First-principles data

compound & symmetry & system & functional & remark & result \\
\hline
trigonal TiTe₂(0001) grown on cubic ZnS(111)A & - & - & r²SCAN+rVV10 & - & minimum interfacial distance 2.96 angstrom; interfacial dipole -0.37 eV \\
Cs8K8Pb15PdCl48 & P1 & - & r²SCAN+rVV10 & the magnetic order is undecided & magnetization M 0.03 μB/atom \\
Ca3Ir3Zn & Cmcm & - & r2SCAN & - & formation energy from the elements -0.49 eV/atom \\
Sn4ZnSe5 & I4 & - & PBEsol & - & atomic volume 25.2 Å³ per atom \\
orthorhombic YGe(010) grown on trigonal MgCl₂(0001), fit 2 & - & - & r²SCAN+rVV10 & - & minimum interfacial distance 3.11 angstrom; interfacial dipole 0.696 eV \\
Nb₃CoAl₃Si₂ & #189 & - & r2SCAN & - & position of the reflectivity dip 740 nm; reflectivity at the bottom of the spectral dip 56 % \\
CaScSb & #139 & - & r²SCAN+rVV10 & - & average Bader charge of Ca 1.36 e; average Bader charge of Sc 0.80 e; average Bader charge of Sb -2.16 e \\
h-boron nitride & - & nitrogen-nitrogen pair (NB–NB) & PBE0 & - & (+2/+1) charge transition level above the VBM 1.27 eV; (+1/0) charge transition level above the VBM 2.16 eV \\
C₁₁H₁₅N₃O₆S & #4 & - & r²SCAN+rVV10 & - & effective mass of holes in the b direction 6.5 mₑ; a-axis hole mass m_h,a 6.8 mₑ \\
TiW₂B₄(110) surface & #51 & - & r2SCAN & - & work function φ 4.56 eV \\
VSbS₃ & #62 & - & r²SCAN+rVV10 & - & theoretical smallest direct band-gap energy E_g,dir 0.56 eV \\
Pd₂AgSb(110) surface & #225 & slab thickness = 6.8 Å & AM05 & - & work function φ 4.59 eV \\
Li₂CuPuCl₈ & #2 & - & r²SCAN+rVV10 shifted to the HSE06 gap & - & theoretical absorption edge offset above E_g 0.09 eV; direct absorption edge (α = 10 μm⁻¹) 2.65 eV; absorption coefficient at 589 nm from direct transitions 0.00 per μm; photovoltaic efficiency limit of a 0.5 μm film from direct optical transitions 13.2 % \\
SrIrZn₂ & #160 & under biaxial strain of -1.5% in the (0001) plane & SCAN & - & theoretical band gap 0.00 eV \\
Cs₂Pa₃NpO₁₂ & #166 & - & r²SCAN shifted to the HSE06 gap + spin-orbit coupling & - & long-wavelength refractive index 1.93; electronic part of the relative permittivity (ε_el) 3.73; refractive index at a wavelength of 589 nm 2.00; zero-frequency electronic birefringence Δn(0) 0.001; birefringence at 589 nm 0.018; direct absorption edge (α = 1 μm⁻¹) 2.56 eV \\
SrSc2S4 & Cmcm & - & r2SCAN & - & effective electron mass in the a direction 0.35 mₑ; electron effective mass along b 0.76 mₑ; m_e* along c 1.4 mₑ \\